Computed values

[PET-OMat-S (machine-learned potential)] W3TaN4 (P-3m1): volume of the unit cell (8 atoms) = 83.83 Å³, volume per atom = 10.48 Å³
[rev-vdW-DF2] rock-salt ThAs: volume of the unit cell = 215.0 Å³, number of atoms in the cell = 8
[DFT-r2SCAN] NbMgNa3O5 (P-1): volume of the unit cell = 225.2 Å³, number of formula units Z = 2
[SevenNet-0 (machine-learned potential)] Ta2MgO6 (P42/mnm): volume of the unit cell = 211.2 Å³, number of formula units Z = 2
[DFT-PBE] AuAg2 (Fm-3m): volume of the unit cell (Z = 4) = 262.8 Å³
[PET-OMat-S (machine-learned potential)] Al5Cu2Ni2Co (P4mm): volume of the unit cell (Z = 1) = 124.0 Å³
[DFT-r2SCAN] Pt3Pd2NiSb6 (R-3): volume of the unit cell (hexagonal axes, 36 atoms) = 728.2 Å³, volume per atom = 20.23 Å³
[rev-vdW-DF2] HgCs2F4 (I4/mmm): volume of the unit cell = 315.7 Å³, number of atoms in the cell = 14, volume per atom = 22.55 Å³